With r2SCAN+rVV10, we obtain for InAs (space group P42/mnm) a formation energy from the elements of -0.28 eV/atom. As measured, InAs (F-43m) has a formation enthalpy of -58.6 kJ/mol (298 K).
Calculations on RuZrWN2 (ruthenium zirconium tungsten nitride) (space group R3m) with PET-OMat-S (machine-learned potential) yield a formation energy from the elements of -0.51 eV/atom.
With r2SCAN, we obtain for Na2TiSi4O11·2H2O (space group P42_12) a formation energy from the elements of -2.46 eV/atom.
Calculations on CdK2P2O7 (space group C2/c) with r2SCAN yield a formation energy from the elements of -2.34 eV/atom.
Calculations on the Ca-Mg-Al compound CaMg3Al2 (space group C2/m) with r2SCAN yield a formation energy from the elements of -0.08 eV/atom.
With r2SCAN, we obtain for CaRhAu (space group Imma) a formation energy from the elements of -0.58 eV/atom.
Calculations on MoCr2InB4 (space group Pmmm) with HSE06 yield a formation energy from the elements of -0.01 eV/atom.
Calculations on CrW12Mo11O48 (chromium tungsten molybdenum oxide) (space group Cmmm) with r2SCAN+U yield a formation energy from the elements of -2.12 eV/atom.
Calculations on C30H22Fe2N4O4 (space group P-1) with r2SCAN+rVV10 yield a formation energy from the elements of -0.05 eV/atom.
With PBEsol, we obtain for B4Al2N3P3 (space group C222) a formation energy from the elements of -0.30 eV/atom.
Calculations on SrYCuS3 (strontium yttrium copper sulfide) (space group Cmcm) with r2SCAN yield a formation energy from the elements of -1.95 eV/atom.
Calculations on BiCoMgK3O6 (space group C2) with LDA (remark: doubtful: it includes the strain energy of another functional's geometry) yield a formation energy from the elements of -1.56 eV/atom.
With PBEsol, we obtain for Fe2Ni9Ge (space group P4/mmm) a formation energy from the elements of -0.15 eV/atom.
Calculations on PbFBr (space group Cmcm) (started as P21/m) with WC (remark: doubtful: it includes the strain energy of another functional's geometry) yield a formation energy from the elements of -1.65 eV/atom.
Calculations on Ba6IrPt (space group R-3) with HSE06 (remark: doubtful: it includes the strain energy of another functional's geometry) yield a formation energy from the elements of -0.37 eV/atom.
With PBEsol, we obtain for the Ti-Pt-Ni-Cd compound TiPtNiCd (space group I-4m2) a formation energy from the elements of -0.43 eV/atom.
With r2SCAN+rVV10, we obtain for Y6RhBr10 (space group P-1) a formation energy from the elements of -1.83 eV/atom.
With HSE06, we obtain for Ta2CN (space group Cmc2_1) (remark: doubtful: it includes the strain energy of another functional's geometry) a formation energy from the elements of -0.79 eV/atom.
Calculations on Pb7S3Se3Te (space group R3m) with SevenNet-0 (machine-learned potential) yield a formation energy from the elements of -0.54 eV/atom.
With r2SCAN, we obtain for CoNiW2P4 (cobalt nickel tungsten phosphide) (space group P-3m1) a formation energy from the elements of -0.51 eV/atom.
Calculations on ordered GaAs0.8P0.2 (space group R3m) with r2SCAN+rVV10 yield a formation energy from the elements of -0.45 eV/atom.
Calculations on the Zr-Nb-Al compound ZrNbAl (space group I4/mmm) with r2SCAN yield a formation energy from the elements of -0.34 eV/atom.
With r2SCAN, we obtain for KMgAlH6 (potassium magnesium aluminum hydride) (space group P312) a formation energy from the elements of -0.25 eV/atom.
Calculations on SrPd4Ge (strontium palladium germanide) (space group C2/m) with r2SCAN yield a formation energy from the elements of -0.53 eV/atom.